First-principles data

formula  space group  theory  magnetization M [μB/atom]
hexagonal Eu₄I₆O  P6₃mc, No. 186  r²SCAN+rVV10  2.5
tetragonal Cs₂F₄Mn  I4/mmm, No. 139  r2SCAN  0.0